Simulation summary

Compound, Space group, Case, Method, Remark, Result
Hf2V2SiGe, "Fmm2, orthorhombic", -, r2SCAN, -, "near-Fermi-level density of states (DOS, window half-width ≈ 0.4 eV) 0.519 states/eV per atom; energy relative to the ordered Cmcm structure -2.615 meV/atom"
ordered Cd0.5Zn0.5Se, "P3m1, trigonal", ε_biax = -1.2% in the (0001) plane, PBEsol, without LO-TO splitting, top zone-centre optical mode 212 cm-1
Ba3Sc2O6, "I4/mmm, tetragonal", -, Boltzmann equation in r²SCAN, -, "relative coherence contribution to the lattice thermal conductivity at 300 K (BTE, r2SCAN) 8.30 %; highest-to-lowest directional ratio of lattice thermal conductivity κl at 300 K obtained by solving the BTE with r2SCAN force constants 1.55; κ_lat along the lowest-conductivity axis (T = 300 K, BTE, r²SCAN) 3.26 W/(m K); r2SCAN Boltzmann-equation mean phonon linewidth relative to frequency at 300 K 2.67 %; average lattice thermal conductivity at 300 K (r2SCAN) 4.45 W/(m K)"
CaGa2SnO6, "R3, rhombohedral", -, r2SCAN, -, effective mass of conduction electrons within the a–b plane 0.27 m₀; effective mass of electrons along the crystallographic c axis 0.30 m₀
MgV4O10, "P-1, triclinic", absolute temperature 600 K, r²SCAN+U, -, frequency ω at which the normalized cumulative κL of 100 nm grains reaches 50% 87 cm-1; frequency ω at which the normalized cumulative κL of 100 nm grains reaches 90% 251 cm-1
Ta13Sn3, Amm2, 119Sn Mössbauer spectrum, r2SCAN, -, mean IS (vs. CaSnO3 or SnO2) 1.48 mm/s
Pr3Pd6Sb5, "Pmmn, orthorhombic", "V_Pd⁰, Pd-rich growth, Wyckoff site 2b at x = 0.25, y = 0.75, z = 0.48", r2SCAN, -, formation energy without structural relaxation 0.95 eV; change in net magnetisation with 4f moments omitted 0.0 μ_B
AlV3O6F2, "Pmm2, orthorhombic", -, r²SCAN+U, -, formation enthalpy -2.83 eV/atom
HgAt2O6, "P21, monoclinic", -, r2SCAN, -, convex hull distance ΔE_hull 0.0 meV/atom; density ρ 8.65 g/cm^3; ΔHf (incl. SOC) -0.254 eV/atom
SrTiO3(110)/Bi2O2Se(103) interface, -, -, r²SCAN+rVV10 with HSE06 band edges, -, barrier height for holes going from SrTiO3 to Bi2O2Se -1.68 eV
Sr2PdPt4Ge3, "P-4m2, tetragonal", -, r2SCAN, -, average Bader volume per Sr atom 17.4 Å^3; average Bader volume per Pd atom 18.7 Å^3; average Bader volume per Pt atom 23.7 Å^3; average Bader volume per Ge atom 16.2 Å^3
KAg(SO4)2, "P-1, triclinic", -, r²SCAN shifted to the HSE06 gap, -, "calculated absorption onset energy minus bandgap 0.10 eV; E_onset (direct absorption, α = 10/μm) 2.28 eV; direct contribution to the absorption coefficient at 589 nm 0.00 per μm; η_max of an ideal 0.5 μm thick solar cell (direct transitions only) 17.3 %"
GaAl2N3, "Cm, monoclinic", "V_Al, site 2a: 0.39 0 0.28", r²SCAN with HSE06 band edges, -, 300 K emission peak width (FWHM) for capture of a CBM electron by the -2 charge state 0.59 eV
Ta3Mo, "Immm, orthorhombic", -, r2SCAN, -, density ρ 15.28 g/cm^3; decomposition energy (negative if stable) 7 meV/atom; energy of cohesion 7.49 eV/atom; N(EF) 0.88 per eV per atom
SrHfPd2, "P4/mmm, tetragonal", -, LDA, -, lowest ω_opt(Γ) (< 0 if imaginary) 66.91 cm-1
(10-10) Ca3NiIn3Ge2 surface, "P-62m, hexagonal", t_film = 18.9 Å, SG4, doubtful: it includes the strain energy of another functional's geometry, surface energy per unit area 1.03 J/m2
Na2HgO2, "I4/mmm, tetragonal", "Na_i, defect formation energy minimized over growth conditions", r²SCAN with HSE06 band edges, further charges may be stable, formation energy with the Fermi level at midgap 0.98 eV
CsAgMgS2, "Cmme, orthorhombic", -, r²SCAN+rVV10, -, pressure derivative of the band gap -95.4 meV/GPa; calculated V(dE_g/dV) 2.49 eV; calculated hydrostatic deformation potential of the lowest direct gap (dE/d ln V) 2.39 eV; hydrostatic bulk modulus 26.1 GPa
Ba4Pd, "Pm-3m, cubic", -, MACE-MPA-0 (machine-learned potential), -, incompressibility 15 GPa
CrAsS3, "Pnma, orthorhombic", absolute temperature 300 K, r²SCAN+rVV10, -, frequency ω at which the normalized cumulative κL of 100 nm grains reaches 50% 98 cm-1; frequency ω at which the normalized cumulative κL of 100 nm grains reaches 90% 174 cm-1
Ru2ZrSn, "P4/mmm, tetragonal", -, r2SCAN, -, volume-normalised absorption cross-section of a small spherical particle in water over 400–700 nm 7.3 μm²/μm³; volume-normalised absorption cross-section of a small spherical particle in water over 700–1350 nm 3.8 μm²/μm³
InGaSe3, "C2/m, monoclinic", -, r²SCAN+rVV10, -, "per-atom electron population of the occupied In(5s) states 1.0; indium 5s band centre (filled states only, valence band top at zero) -6.17 eV; per-atom electron population of the occupied In(5p) states 1.5; per-atom electron population of the occupied Ga(4s) states 1.0; gallium 4s band centre (filled states only, valence band top at zero) -7.13 eV; per-atom electron population of the occupied Ga(4p) states 1.7"
ZnCr5S6, "P-31m, trigonal", -, r2SCAN, the magnetic order is undecided, highest magnetic moment on any atom 3.54 μ_B; saturation magnetisation μ_0M_s 0.25 T; spin polarization ratio at the Fermi energy (absolute value) 35 %; min(E_non-FM) − EFM -68 meV per magnetic atom
ScMg5, "P-3m1, trigonal", -, r2SCAN, -, V/N 22.7 A^3/atom
InCrO4Cl, "C2/m, monoclinic", -, r²SCAN shifted to the HSE06 gap, -, long-wavelength index of refraction 1.99; ε∞ 3.97; real part of the complex refractive index at 589 nm 2.08; optical anisotropy Δn in the long-wavelength limit 0.037; double refraction for 589 nm light 0.044; Abbe number Vd 15
Tl3Mn2VTe6, "C2/m, monoclinic", -, r²SCAN+rVV10, -, orbital-resolved DOS at EF for Tl 6s (eV⁻¹ per Tl atom) 0.068; orbital-resolved DOS at EF for Tl 6p (eV⁻¹ per Tl atom) 0.13; orbital-resolved DOS at EF for Mn 3d (eV⁻¹ per Mn atom) 0.21; orbital-resolved DOS at EF for V 3d (eV⁻¹ per V atom) 1.04; orbital-resolved DOS at EF for Te 5s (eV⁻¹ per Te atom) 0.013; orbital-resolved DOS at EF for Te 5p (eV⁻¹ per Te atom) 0.40
Sc2MnTiO6, "R3, rhombohedral", -, PBEsol, -, formation enthalpy -2.99 eV/atom
Pt5RhSe12, "C2/m, monoclinic", -, r²SCAN+rVV10, -, calculated bandgap 0.00 eV
SrHgF6, "R-3m, rhombohedral", -, r2SCAN, -, Hg spin moment magnitude (with SOC) 0.51 μ_B; F spin moment magnitude (with SOC) 0.20 μ_B
Y3ScO6, "R-3, rhombohedral", -, GW (G0W0 from HSE06), -, calculated bandgap 6.70 eV
Sc5GaSi2, I4/mcm, -, r2SCAN, -, average Bader volume per Sc atom 13.4 Å^3; average Bader volume per Ga atom 36.3 Å^3; average Bader volume per Si atom 27.8 Å^3
Ti3B2C2, R-3m, -, PBEsol, -, V/N 9.3 A^3/atom